Computed values

crystal; symmetry; theory; result
AsOF; P2_1/c, No. 14; SevenNet-0+D3(BJ) (machine-learned potential); "cell volume V 189.6 Å³; number of formula units Z 4"
Y4Te3S4; C2/m, No. 12; TM; cell volume V (Z = 2) 597.6 Å³
Pb2SeTe; P4/nmm; PET-OMat-S (machine-learned potential); "cell volume V 262.4 Å³; number of atoms in the cell 8"
Al2SiO5; Cmcm, No. 63; r2SCAN; "cell volume V 294.3 Å³; number of atoms in the cell 32; volume per atom 9.198 Å³"